Simulation summary

crystal, space group, functional, result
ZrWN2, P-6, GGA-PBEsol, heat of formation -1.19 eV atom⁻¹
SrAlGe, P63/mmc, r²SCAN, single-crystal elastic constant C11 124 GPa; single-crystal elastic constant C12 39.3 GPa; single-crystal elastic constant C13 24.5 GPa; single-crystal elastic constant C33 58.8 GPa; single-crystal elastic constant C44 40.7 GPa
LiCuO2, Pmmn, r²SCAN+U+rVV10, heat of formation -1.20 eV atom⁻¹
La8Ti5Tc3O28, R-3m, r²SCAN+U, calculated min. direct gap 1.71 eV